Computed values

Compound & Symmetry & Functional & Result \\
\hline
Ga4 Pd3 Pt1 Y2 & No. 115 & r²SCAN & average QTAIM charge of Y 1.81 e; average QTAIM charge of Pd -1.07 e; average QTAIM charge of Pt -1.14 e; average QTAIM charge of Ga 0.19 e \\
Cu1 P1 Se3 Tl1 & No. 14 & r²SCAN & average QTAIM charge of Tl 0.61 e; average QTAIM charge of Cu 0.34 e; average QTAIM charge of P 0.38 e; average QTAIM charge of Se -0.45 e \\
Au3 Ga1 Zn1 & No. 11 & r²SCAN & average QTAIM charge of Au -0.44 e; average QTAIM charge of Zn 0.63 e; average QTAIM charge of Ga 0.70 e \\
At2 O7 Ti1 & No. 63 & r²SCAN & average QTAIM charge of Ti 2.38 e; average QTAIM charge of At 2.85 e; average QTAIM charge of O -1.16 e \\
Eu1 Mn2 O3 & No. 164 & r2SCAN+U & average QTAIM charge of Eu 1.48 e; average QTAIM charge of Mn 1.46 e; average QTAIM charge of O -1.47 e \\
La2Ni2Zn3Al & Cm & r²SCAN & average QTAIM charge of La 1.28 e; average QTAIM charge of Ni -1.16 e; average QTAIM charge of Zn -0.33 e; average QTAIM charge of Al 0.75 e \\
Ac4 Ir2 S1 & No. 166 & r2SCAN+rVV10 & average QTAIM charge of Ac 1.42 e; average QTAIM charge of Ir -2.10 e; average QTAIM charge of S -1.47 e \\
Mg22 Sr1 Zn6 & No. 225 & r²SCAN & average QTAIM charge of Sr 1.15 e; average QTAIM charge of Mg 0.94 e; average QTAIM charge of Zn -3.65 e \\
Li15(NH)7(NH2) & Pc & r²SCAN & average QTAIM charge of Li 0.87 e; average QTAIM charge of N -1.88 e; average QTAIM charge of H 0.23 e \\
BaAg2SiTeSe3 & P1 & r2SCAN+rVV10 & average QTAIM charge of Ag 0.25 e; average QTAIM charge of Ba 1.48 e; average QTAIM charge of Si 1.93 e; average QTAIM charge of Te -0.67 e; average QTAIM charge of Se -1.08 e \\
Al1 Mn1 Rh2 & No. 123 & r²SCAN & average QTAIM charge of Rh -1.40 e; average QTAIM charge of Mn 0.84 e; average QTAIM charge of Al 1.96 e \\
La1 Pd1 Si2 & No. 63 & r²SCAN & average QTAIM charge of La 1.53 e; average QTAIM charge of Pd -1.16 e; average QTAIM charge of Si -0.19 e \\
half-Heusler DyPtBi & - & r²SCAN & average QTAIM charge of Dy 1.65 e; average QTAIM charge of Pt -1.48 e; average QTAIM charge of Bi -0.17 e \\
Ca1 Ni2 O4 & No. 63 & r2SCAN+U & average QTAIM charge of Ca 1.57 e; average QTAIM charge of Ni 1.43 e; average QTAIM charge of O -1.11 e \\
Mn1 S4 Sb2 & No. 12 & r2SCAN+rVV10 & average QTAIM charge of Mn 1.28 e; average QTAIM charge of Sb 1.27 e; average QTAIM charge of S -0.96 e \\
Rb1 Se3 Sn1 Tl1 & No. 12 & r2SCAN+rVV10 & average QTAIM charge of Rb 0.81 e; average QTAIM charge of Tl 0.60 e; average QTAIM charge of Sn 1.24 e; average QTAIM charge of Se -0.89 e \\